Calculated properties

Compound	Symmetry	Case	experiment	Theory	Remark	Result
Cl4 K1 Sb1	P2/c, #13	-	-	vdW-DF3-opt2	-	calculated density 2.87 g cm⁻³; decomposition energy (negative if stable) 15 meV/atom
Al1 Co2 Fe3	P4/mmm, #123	-	-	r2SCAN meta-GGA	-	calculated density 7.51 g cm⁻³; decomposition energy (negative if stable) 32 meV/atom; cohesive energy per atom 4.74 eV per atom; electronic density of states at the Fermi level N(EF) 0.42 per eV per atom
Cd1 Mg5 Te6	P31m, #157	-	-	r2SCAN meta-GGA	-	calculated density 4.062 g cm⁻³; average nearest-neighbor distance ⟨dNN⟩ 2.801 Å; length of lattice vector a 7.940 Å; c-axis lattice parameter 7.484 Å; mean separation ⟨d⟩ between magnesium and its 4 closest neighbors 2.800 Å
non-crystalline Al₀.₆₉La₀.₃₁O₁.₅	-	-	-	r2SCAN+rVV10	a learned potential made the glass	mass density (ρ) 4.315 g cm⁻³; elastic modulus 107.966 GPa; mean cationic coordination number ⟨CN⟩ 5.171; average bond length 2.095 Å; formation energy per atom -3.405 eV per atom
Al1 Ge3 Mo1 V1	C2, #5	-	-	r2SCAN meta-GGA	-	calculated density 7.31 g cm⁻³; decomposition energy (negative if stable) 78 meV/atom; cohesive energy per atom 4.42 eV per atom; electronic density of states at the Fermi level N(EF) 0.59 per eV per atom
TlAgMgCdSe4	P-42c	no spin	-	r2SCAN meta-GGA	-	calculated density 5.60 g cm⁻³; cohesive energy per atom 2.90 eV per atom
Ga5 Zn1	Cmmm, #65	-	-	r2SCAN meta-GGA	-	calculated density 6.67 g cm⁻³
Ba1 Co1 La1 S4	I4mm, #107	-	-	r2SCAN meta-GGA	-	calculated density 4.818 g cm⁻³; average nearest-neighbor distance ⟨dNN⟩ 2.512 Å; length of lattice vector a 4.405 Å; c-axis lattice parameter 16.46 Å; average distance from the S site to its first coordination shell 2.325 Å
amorphous In58Sn33Ga9 oxide	-	-	-	r2SCAN+rVV10	a learned potential made the glass	mass density (ρ) 6.665 g cm⁻³; elastic modulus 117.136 GPa; mean cationic coordination number ⟨CN⟩ 5.625; average bond length 2.111 Å; formation energy per atom -1.796 eV per atom
Mn6 Nb2 Sn1 Ti3	P3̄m1, #164	-	-	r2SCAN meta-GGA	-	calculated density 6.98 g cm⁻³; cohesive energy per atom 4.20 eV per atom; electronic density of states at the Fermi level N(EF) 0.51 per eV per atom
Al1 Ho1 Pt1	Pnma, #62	-	-	r2SCAN meta-GGA	-	calculated density 11.12 g cm⁻³; decomposition energy (negative if stable) -74 meV/atom; electronic density of states at the Fermi level N(EF) 0.42 per eV per atom
Ca1 Ge1 Mn1	Pnma, #62	-	-	r2SCAN meta-GGA	-	calculated density 4.42 g cm⁻³; decomposition energy (negative if stable) 40 meV/atom; cohesive energy per atom 3.64 eV per atom
Al1 La2 N3	Cmc2₁, #36	spin-paired calculation	-	r2SCAN meta-GGA	-	calculated density 5.93 g cm⁻³; cohesive energy per atom 5.81 eV per atom
S	R-3	-	S (native sulfur, orthorhombic, Fddd): density = 2.1 g/cm³ (specific gravity)	r2SCAN+D4	-	calculated density 2.14 g cm⁻³; decomposition energy (negative if stable) 47 meV/atom
Cd1 H2 O4 Pb1	P2₁/c, #14	-	-	r2SCAN+rVV10	-	calculated density 7.47 g cm⁻³; decomposition energy (negative if stable) -23 meV/atom; cohesive energy per atom 3.72 eV per atom
Ga2 La2 Se1	R3̄m, #166	-	-	r2SCAN+D4	-	calculated density 6.42 g cm⁻³; decomposition energy (negative if stable) -44 meV/atom; electronic density of states at the Fermi level N(EF) 0.35 per eV per atom
Cr3 O8 Zn3	R3̄m, #166	-	-	r2SCAN meta-GGA	-	calculated density 5.480 g cm⁻³; average nearest-neighbor distance ⟨dNN⟩ 1.972 Å; length of lattice vector a 5.904 Å; c-axis lattice parameter 14.46 Å; mean distance d_avg of the 6 nearest atoms from the Cr site 1.974 Å
Ag3Ga(PO4)2	C2/m	-	-	r2SCAN meta-GGA	-	calculated density 5.86 g cm⁻³; decomposition energy (negative if stable) 14 meV/atom; cohesive energy per atom 4.61 eV per atom
α-ferric fluoride	-	-	density = 3.52 g/cm³ (293 K)	r2SCAN+U+rVV10	-	calculated density 3.87 g cm⁻³
Tl2PbMo2O8	R-3m	-	-	r2SCAN meta-GGA	elastically unstable	calculated density 6.81 g cm⁻³
Pd1 Ti12 Zn3	P4/mmm, #123	-	-	r2SCAN meta-GGA	-	calculated density 5.61 g cm⁻³
non-crystalline Ga₀.₂₄Ge₀.₀₅Sb₀.₀₅Se₀.₆₆	-	-	-	r2SCAN+rVV10	a learned potential made the glass	mass density (ρ) 4.656 g cm⁻³; elastic modulus 26.8 GPa; average coordination number 2.88; average bond length 2.444 Å; formation energy per atom -0.398 eV per atom
Ag3 F7 Zr1	Cm, #8	-	-	r2SCAN meta-GGA	-	calculated density 5.69 g cm⁻³; decomposition energy (negative if stable) 15 meV/atom; cohesive energy per atom 4.33 eV per atom
Cu1 In1 Pd1 Ta1	F4̄3m, #216	-	-	r2SCAN meta-GGA	-	calculated density 11.98 g cm⁻³; average nearest-neighbor distance ⟨dNN⟩ 2.758 Å; length of lattice vector a 6.369 Å; mean distance d_avg of the 8 nearest atoms from the Ta site 2.758 Å